DFT results

- monoclinic Rb4FeCrO8 (P2_1/m, monoclinic): r²SCAN, calibrated isomeric shift of the ⁵⁷Fe Mössbauer line -1.02 mm/s